| Compound | Space group | System | Method | Eg (DMFT, paramagnetic) [eV] | Largest long-lived local moment of the paramagnet along a single axis from dynamical mean-field theory [Bohr magnetons] | Largest equal-time local moment ⟨m_z²⟩^(1/2) from dynamical mean-field theory (DMFT) [Bohr magnetons] |
|---|---|---|---|---|---|---|
| LaNiO2 | C2/m, monoclinic | double counting: following, bands: r2scan, kelvin: 600 | r2SCAN+DMFT at 600 K, paramagnetic | 2.1 | 1.03 | 1.17 |